DFT results

| Formula | Symmetry | System | Theory | Result |
|---|---|---|---|---|
| rhombohedral TlTbS2 (thallium terbium sulfide) | R-3m, no. 166 | - | r2SCAN+rVV10 | distance to the next valence band 1.04 eV |
| Y2In | P63/mmc | - | r2SCAN | net magnetic moment 0.00 μB/atom |
| Fe2NbSn | Fm-3m | - | r2SCAN | permittivity at 633 nm (ε1) 3.7; permittivity at 633 nm (ε2) 19 |
| inverse spinel NiFe2O4 | Imma, no. 74 | - | Meep, on r2SCAN+U with the gap of HSE06 | wire-grid extinction ratio at 248 nm 30.1 dB; wire-grid transmittance at 248 nm 46 % |
| TlCuNpS3 | Cmcm | - | r2SCAN | hole mass (along c) 2.1 m_e; hole mass (along a) 2.4 m_e; hole mass (along b) 13 m_e |
| monoclinic Cs2TaNiSe4 (cesium tantalum nickel selenide) | C2/c, no. 15 | - | r2SCAN+rVV10 | nearest neighbours (Ni–Se) 2.39 Å; nearest neighbours (Ta–Se) 2.41 Å; nearest neighbours (Cs–Se) 3.66 Å |
| orthorhombic YbBiGeO5 | Pbca, no. 61 | - | r2SCAN | electrons per atom (filled shells, O 2p) 5.0; band centre from the valence band top (filled shells, O 2p) -2.40 eV |
| tetragonal Ba4Hf3O10 (barium hafnium oxide) | I4/mmm, no. 139 | at 8 GPa | HSE06+BSE | binding energy of the lowest direct exciton 0.452 eV; energy of the lowest bright exciton 4.865 eV; refractive index at 589 nm with excitons 2.127 |
| hexagonal Hf4GaPC2 | P-6m2, no. 187 | - | PET-MAD-S 1.6 (machine-learned potential) | lowest optical phonon at the zone centre (negative if imaginary) 69.86 cm⁻¹ |
| ZnAlCrS4 | Imma | at 600 K | r2SCAN | median free path (heat carriers) 74 nm; median speed (heat carriers) 3.6 km/s; median lifetime (heat carriers) 19 ps |
| r-BS | - | Cl replacing S, in the growth that favours it most | r2SCAN+rVV10 with HSE06 band edges | formation energy with Fermi level in mid gap 3.13 eV |
| rhombohedral Mn2GaB6 (manganese gallium boride) | R-3m, no. 166 | on the lattice of Al2GaB6 | PBEsol | lowest optical phonon at the zone centre (negative if imaginary) 100.4 cm⁻¹ |